Znᵢ in Sc₃HfN₄ [Cmmm] was studied in r2SCAN, where its Zn–host binding energy for a single guest atom equals -7.30 eV, its insertion voltage V_ins (one Zn atom added) equals -3.65 V, its relaxation volume Ω_rel of an interstitial zinc atom equals 15.3 Å3 and its change in total cell magnetisation on addition of one zinc atom equals 0.00 μB.